Task: estimate the r2SCAN result for monoclinic W5Mo7Nb2 (Pm, No. 6).
Answer: cell volume 224.8 Å³, number of formula units Z 1 and volume per atom 16.06 Å³